Simulation summary

| Compound | Symmetry | Functional | Mn-projected spin moment magnitude from a calculation with spin-orbit coupling [Bohr magnetons] |
|---|---|---|---|
| manganese iridium sulfide (Mn2IrS6) | P-1 | r2SCAN+rVV10 | 2.91 |